1. Sb2As2Te3 (space group R-3m): r2SCAN+rVV10 cell volume (hexagonal axes) 583.8 Å³, number of formula units Z 3, volume per atom 27.80 Å³
2. YHgP3O9 (space group P-6c2): DFT-r2SCAN unit cell volume (28 atoms) 476.8 Å³